Nb3Gd2Ge4 in Pnma
functional: r²SCAN
total magnetic moment per formula unit: 0.00 μ_B

Cu31NiGe4 in Pm
functional: r²SCAN
total magnetic moment per formula unit: 0.00 μ_B

ZnTiLaGe2 in I-4m2
functional: LDA
total magnetic moment per formula unit: 0.00 μ_B

Pb5S2I6 in C2/m
functional: GGA-PBE
total magnetic moment per formula unit: 0.00 μ_B

zinc phosphorus trisulfide (Zn2P2S6) in C2/m
functional: r2SCAN+D4
total magnetic moment per formula unit: 0.00 μ_B

Zn2Be3Si5N10 in P1
functional: r²SCAN
total magnetic moment per formula unit: 0.00 μ_B

SmOBr in P4/nmm
functional: GGA-PBEsol
remark: other calculations of this phase find no net moment
total magnetic moment per formula unit: 5.00 μ_B

Ca2RhIrSb2 in Ibam
functional: r²SCAN
total magnetic moment per formula unit: 0.00 μ_B

Al6Yb2SrBa6O18 in R-3m
functional: r²SCAN
total magnetic moment per formula unit: 0.00 μ_B

PdLaO2F in Pnma
functional: r²SCAN
total magnetic moment per formula unit: 0.00 μ_B

V2Tb3B10 in P6/mmm
functional: GGA-PBE
remark: 4f moments left out
total magnetic moment per formula unit: 0.00 μ_B

SnPtLa3 in Pnma
functional: r²SCAN
total magnetic moment per formula unit: 0.00 μ_B

calcium fluoride (CaF2) in Fm-3m
functional: GGA-PBE
total magnetic moment per formula unit: 0.00 μ_B

HfCa2O4 in P42/ncm
functional: r²SCAN
total magnetic moment per formula unit: 0.00 μ_B

GaCa2PN4 in I-4
functional: r²SCAN
total magnetic moment per formula unit: 0.00 μ_B

Cr2CuSe2SCl in P3m1
functional: r²SCAN
remark: the magnetic order is undecided
total magnetic moment per formula unit: 6.01 μ_B

Sn8Zn15GeO32 in C2/m
functional: r2SCANh
total magnetic moment per formula unit: 0.00 μ_B

Na5TlSe4 in I222
functional: HSE06
total magnetic moment per formula unit: 0.00 μ_B

Cu2CoBaO4 in P4/mmm
functional: GGA-PBEsol
remark: another spin order may be lower
total magnetic moment per formula unit: 1.79 μ_B

MoBa2O4 in I4/mmm
functional: r²SCAN
total magnetic moment per formula unit: 0.00 μ_B

CrLiCs2H6 in P-3m1
functional: LDA
remark: other calculations of this phase find no net moment
total magnetic moment per formula unit: 3.0 μ_B

Al2Au2Sr in P4/nmm
functional: r²SCAN
total magnetic moment per formula unit: 0.00 μ_B

titanium pyroarsenate (TiAs2O7) in C2/c
functional: HSE06
total magnetic moment per formula unit: 0.00 μ_B

C1b SnPtMn
functional: revPBE
total magnetic moment per formula unit: 3.77 μ_B